DFT results

tetragonal intermetallic Pt4Cu (I4/m) was studied in HSE06, where its formation energy equals -0.12 eV/atom.